Compound	Symmetry	Theory	Result
B4V3W3	Amm2, #38	r²SCAN	maximum ρλ over the transport axes 14.4 ×10⁻¹⁶ Ω m²
Ba5LaO6	C2/m, #12	r²SCAN	maximum ρλ over the transport axes 46.3 ×10⁻¹⁶ Ω m²
Y3Cu4Si2	P-62m	r²SCAN	maximum ρλ over the transport axes 21.3 ×10⁻¹⁶ Ω m²
Mn3NbRh4	P4/mmm, #123	r²SCAN	maximum ρλ over the transport axes 51.2 ×10⁻¹⁶ Ω m²; current spin polarization 23 %
CsF9V3	P6/mmm, #191	r²SCAN+U	maximum ρλ over the transport axes 186 ×10⁻¹⁶ Ω m²; current spin polarization 100 %
La4SiTe3	P2/c, #13	r²SCAN+rVV10	maximum ρλ over the transport axes 37.6 ×10⁻¹⁶ Ω m²
CuGa3Nb2	P6_3/mmc, #194	r²SCAN	maximum ρλ over the transport axes 46.3 ×10⁻¹⁶ Ω m²
Ca3In2Mg2	Immm, #71	r²SCAN	maximum ρλ over the transport axes 70.2 ×10⁻¹⁶ Ω m²
C4MoSc3	Immm, #71	r²SCAN	maximum ρλ over the transport axes 44.9 ×10⁻¹⁶ Ω m²
NiRh3Al4	P4/mmm	r²SCAN	maximum ρλ over the transport axes 17.5 ×10⁻¹⁶ Ω m²
NSb2Ti6	P-3m1, #164	r²SCAN	maximum ρλ over the transport axes 17.4 ×10⁻¹⁶ Ω m²; current spin polarization 2 %
CrMn2S6Tl3	C2/m, #12	r²SCAN	maximum ρλ over the transport axes 58.8 ×10⁻¹⁶ Ω m²; current spin polarization 99 %